First-principles data

CoPt<sub>5</sub> (space group P4/mmm) was studied in PBEsol+SOC, where its density of states within about 0.2 eV of the Fermi energy equals 1.371 states/eV per atom, its maximum atom-resolved spin moment equals 1.933 μB and its largest orbital moment magnitude on any atom equals 0.066 μB.
Nb<sub>2</sub>PtPd<sub>3</sub> (space group Pmm2) ((100) in-plane biaxial strain of +0.75%) was studied in DFT-r2SCAN, where its density of states within about 0.2 eV of the Fermi energy equals 0.594 states/eV per atom, its strain energy equals 2.066 meV/atom and its mean in-plane stress (negative in compression) equals 2.830 GPa.
Within DFT-PBEsol, Ta4AuHgC2 (space group P-6m2) is found to have a density of states within about 0.2 eV of the Fermi energy of 0.386 states/eV per atom.
Ba<sub>2</sub>Au (space group I4/mmm) was studied in rev-vdW-DF2, where its density of states within about 0.2 eV of the Fermi energy equals 0.889 states/eV per atom and its average band velocity magnitude at E<sub>F</sub> equals 4.173 10⁵ m/s.
CoNiB<sub>2</sub> (space group Amm2) (8 GPa) was studied in r2SCAN+rVV10, where its density of states within about 0.2 eV of the Fermi energy equals 0.465 states/eV per atom, its average band velocity magnitude at E<sub>F</sub> equals 3.631 10⁵ m/s, its directionally averaged bare plasma frequency equals 5.136 eV and its direction-averaged ρλ equals 7.847 10⁻¹⁶ Ω m².
Ni5Al (space group P4/mmm) was studied in LDA (VWN), where its density of states within about 0.2 eV of the Fermi energy equals 1.268 states/eV per atom, its spin polarization P close to the Fermi level equals -29.61 % and its maximum atom-resolved spin moment equals 0.441 μB.
Within HSE12s, RhPd3 (space group I4/mmm) (on the lattice of RhCu3) is found to have a density of states within about 0.2 eV of the Fermi energy of 0.863 states/eV per atom and an average band velocity magnitude at E<sub>F</sub> of 4.264 10⁵ m/s.
Within DFT-r2SCAN, La<sub>2</sub>Pd<sub>2</sub>Au<sub>3</sub> (space group C2/m) is found to have a density of states within about 0.2 eV of the Fermi energy of 0.414 states/eV per atom.
VCrMnGe (space group F-43m) (-3.6% uniaxial strain parallel to [110]) was studied in DFT-r2SCAN (remark: doubtful), where its density of states within about 0.2 eV of the Fermi energy equals 0.531 states/eV per atom, its average band velocity magnitude at E<sub>F</sub> equals 2.439 10⁵ m/s, its spin polarization P close to the Fermi level equals -98.66 %, its maximum atom-resolved spin moment equals 1.800 μB, its strain energy equals 12.45 meV/atom and its σ<sub>uniaxial</sub> (tensile > 0) equals -8.906 GPa.
Within HSEsol, Rh<sub>2</sub>AgGa<sub>2</sub> (space group P4/mbm) is found to have a density of states within about 0.2 eV of the Fermi energy of 0.299 states/eV per atom.
Within DFT-r2SCAN, MgMnSi (space group P4/nmm) (+1.2% uniaxial strain along [001]) is found to have a density of states within about 0.2 eV of the Fermi energy of 0.515 states/eV per atom, a spin polarization P close to the Fermi level of -24.03 % and a maximum atom-resolved spin moment of 2.636 μB.
α-molybdenum monoboride (+3% uniaxial strain parallel to [001]) was studied in DFT (LDA), where its density of states within about 0.2 eV of the Fermi energy equals 0.356 states/eV per atom.
Within DFT-r2SCAN, MgVRu<sub>2</sub> (space group P4/mmm) is found to have a density of states within about 0.2 eV of the Fermi energy of 0.633 states/eV per atom, an average band velocity magnitude at E<sub>F</sub> of 4.021 10⁵ m/s, a directionally averaged bare plasma frequency of 5.102 eV, a basal-plane Drude plasma energy ħω_p of 5.703 eV, a Drude ħω_p (c-axis component) of 3.610 eV and a direction-averaged ρλ of 10.06 10⁻¹⁶ Ω m².
Within DFT-r2SCAN, LaZn<sub>4</sub>Si<sub>3</sub> (space group P4/mmm) is found to have a density of states within about 0.2 eV of the Fermi energy of 0.201 states/eV per atom.
rocksalt yttrium monosulfide (space group Fm-3m) was studied in r2SCAN+SOC, where its density of states within about 0.2 eV of the Fermi energy equals 0.436 states/eV per atom and its average band velocity magnitude at E<sub>F</sub> equals 9.130 10⁵ m/s.
Co<sub>5</sub>Ga<sub>6</sub> (001) (space group Immm) (12.0 Å thick film) was studied in DFT-HSE06, where its density of states within about 0.2 eV of the Fermi energy equals 0.267 states/eV per atom.